Computed values

BaZnOTe in P63mc, #186 was studied in PET-OMAD-S (machine-learned potential), where its volume of the unit cell equals 200.8 Å³, its number of atoms in the cell equals 8 and its volume per atom equals 25.10 Å³.